Calculated properties

Formula, Space group, Theory, L* (CIELAB colour), "CIELAB a* (+ red, − green)", "CIELAB b* (+ yellow, − blue)", C*ab
TaV3Mo8 intermetallic, "Cmmm, No. 65", r2SCAN, 81, 1, 2, 2
V5SiB2, I4/mcm, r2SCAN, 77, 3, 1, 3